Computed values

- La3SiN4F [Pnma]: r2SCAN + spin-orbit coupling spin-splitting energy ΔE (VB) 0.00 meV, α (VB spin splitting) 0.00 eV Å, spin splitting of the conduction band 0.00 meV, CB spin-splitting coefficient α 0.00 eV Å
- PbTl2RbBr5 [Immm]: r2SCAN + spin-orbit coupling spin-splitting energy ΔE (VB) 0.00 meV, α (VB spin splitting) 0.00 eV Å, spin splitting of the conduction band 0.00 meV, CB spin-splitting coefficient α 0.00 eV Å
- Na6ZnS4 [P63mc]: r2SCAN + spin-orbit coupling spin-splitting energy ΔE (VB) 0.00 meV, spin splitting of the conduction band 0.00 meV
- BaSr2ZnO4 [Cmcm]: r2SCAN + spin-orbit coupling spin-splitting energy ΔE (VB) 0.00 meV, α (VB spin splitting) 0.00 eV Å, spin splitting of the conduction band 0.00 meV, CB spin-splitting coefficient α 0.00 eV Å
- HfMgTeO6 [P-31c]: r2SCAN + spin-orbit coupling spin-splitting energy ΔE (VB) 0.00 meV, α (VB spin splitting) 0.00 eV Å, spin splitting of the conduction band 0.00 meV, CB spin-splitting coefficient α 0.00 eV Å
- C4H10Hg2O6P2 [P21/c]: r2SCAN + spin-orbit coupling spin-splitting energy ΔE (VB) 0.00 meV, α (VB spin splitting) 0.00 eV Å, spin splitting of the conduction band 0.00 meV, CB spin-splitting coefficient α 0.00 eV Å
- RbNaCeS3 [P21/m]: r2SCAN + spin-orbit coupling spin-splitting energy ΔE (VB) 0.00 meV, α (VB spin splitting) 0.00 eV Å, spin splitting of the conduction band 0.00 meV, CB spin-splitting coefficient α 0.00 eV Å
- Hf2Li6O7 [C2/c]: r2SCAN + spin-orbit coupling spin-splitting energy ΔE (VB) 0.00 meV, α (VB spin splitting) 0.00 eV Å, spin splitting of the conduction band 0.00 meV, CB spin-splitting coefficient α 0.00 eV Å
- C12H19BiN2O4S [Pc]: r2SCAN + spin-orbit coupling spin-splitting energy ΔE (VB) 0.00 meV, spin splitting of the conduction band 42 meV, CB spin-splitting coefficient α 0.23 eV Å
- C14H11NO [P21]: r2SCAN + spin-orbit coupling spin-splitting energy ΔE (VB) 0.00 meV, spin splitting of the conduction band 0.00 meV
- Cs3VO3Se [P21/m]: r2SCAN + spin-orbit coupling spin-splitting energy ΔE (VB) 0.00 meV, α (VB spin splitting) 0.00 eV Å, spin splitting of the conduction band 0.00 meV, CB spin-splitting coefficient α 0.00 eV Å
- CaYO4B [Pnma]: r2SCAN + spin-orbit coupling spin-splitting energy ΔE (VB) 0.00 meV, α (VB spin splitting) 0.00 eV Å, spin splitting of the conduction band 0.00 meV, CB spin-splitting coefficient α 0.00 eV Å
- HgCd4Cl8 [C2/m]: r2SCAN + spin-orbit coupling spin-splitting energy ΔE (VB) 0.00 meV, α (VB spin splitting) 0.00 eV Å, spin splitting of the conduction band 0.00 meV, CB spin-splitting coefficient α 0.00 eV Å
- Tl2CeAg2Se4 [C2/m]: r2SCAN + spin-orbit coupling spin-splitting energy ΔE (VB) 0.00 meV, α (VB spin splitting) 0.00 eV Å, spin splitting of the conduction band 0.00 meV, CB spin-splitting coefficient α 0.00 eV Å
- C13H15ClO [P-1]: r2SCAN + spin-orbit coupling spin-splitting energy ΔE (VB) 0.00 meV, α (VB spin splitting) 0.00 eV Å, spin splitting of the conduction band 0.00 meV, CB spin-splitting coefficient α 0.00 eV Å
- PaLiCl6 [C2/m]: r2SCAN + spin-orbit coupling spin-splitting energy ΔE (VB) 0.00 meV, α (VB spin splitting) 0.00 eV Å, spin splitting of the conduction band 0.00 meV, CB spin-splitting coefficient α 0.00 eV Å